DFT results

CsRbFe2I8 (C2/m, #12) by r2SCAN+U+rVV10 → ΘCW -107 K
KPbTiCl6 (Cc, #9) by r2SCAN+U+rVV10 → ΘCW 0.41 K
ferrous orthosilicate (R-3, #148) by r2SCAN+U → ΘCW -4.1 K [experiment: Fe2SiO4 (fayalite, Pnma): Curie-Weiss temperature = -37 K]
KCaTiCl6 (C2/c, #15) by r2SCAN+U+rVV10 → ΘCW 0.54 K
langbeinite K2Ni2(SO4)3 by r2SCAN+U → ΘCW -12 K
Ba2MnPdO6 (R-3m) by r2SCAN+U → ΘCW -17 K
NiSeO2 (P1, #1) by r2SCAN+U → ΘCW -249 K
Y2CoRu (Fm-3m, #225) by r2SCAN → ΘCW -390 K
double perovskite Sr2CoUO6 by r2SCAN+U → ΘCW 16 K
K3CrF6 (Fm-3m, #225) by r2SCAN+U → ΘCW -1.1 K
V4Cr2Ga (R-3m, #166) by r2SCAN (remark: The state that began with all its spins parallel has lost its moments, and lies 31 meV per spin above this order in r2SCAN, which is far less than parallel spins do in the model. So its spins don't follow the model, and none of these values can be relied on) → ΘCW -2900 K